Within r2SCAN, B in place of Ge or Si at the interface of SiO2 on Si0.5Ge0.5(001) (1.62×10¹⁴ per cm²) (remark: energies inside the insulator are largely the cost of charging the slab; an idealized interface; this method failed its lab check) is found to have a relative energy E<sub>rel</sub> at the silicon site in the 1st atomic plane of Si<sub>0.5</sub>Ge<sub>0.5</sub> (main interface site taken as zero) of 0.58 eV, a site energy when replacing silicon in the interior of SiO<sub>2</sub>, with the main interface site taken as zero of 3.08 eV and a site energy when replacing oxygen in the interior of SiO<sub>2</sub>, with the main interface site taken as zero of 2.43 eV.
La_Si at the abrupt SiO<sub>2</sub>/Si(110) interface (1.59×10¹⁴ per cm²) was studied in HSE06 (remark: energies inside the insulator are largely the cost of charging the slab; an idealized interface; this method failed its lab check), where its E(Si site, interior of Si) − E(main interface site) equals 2.94 eV and its ΔE(X_Si, interface) vs. main interface site equals 0.00 eV.
Within r2SCAN, B in place of Ge or Si at the interface of PtSi(110) on Si0.5Ge0.5(111) (1.25×10¹⁴ per cm²) (remark: an idealized interface; this method failed its lab check) is found to have a site energy when replacing germanium in the interior of Si<sub>0.5</sub>Ge<sub>0.5</sub>, with the main interface site taken as zero of 0.54 eV, a site energy when replacing silicon in the interior of Si<sub>0.5</sub>Ge<sub>0.5</sub>, with the main interface site taken as zero of 0.54 eV, an E(Ge site, 6th atomic layer of Si<sub>0.5</sub>Ge<sub>0.5</sub>) − E(main interface site) of 0.53 eV, a site energy for Ge-site substitution in the third atomic plane of Si<sub>0.5</sub>Ge<sub>0.5</sub> (referenced to the main interfacial site) of 0.37 eV, an energy difference ΔE (Ge site in the 2nd Si<sub>0.5</sub>Ge<sub>0.5</sub> atomic plane minus main interfacial site) of 0.50 eV and a relative energy E<sub>rel</sub> at the silicon site in the 1st atomic plane of Si<sub>0.5</sub>Ge<sub>0.5</sub> (main interface site taken as zero) of 0.43 eV.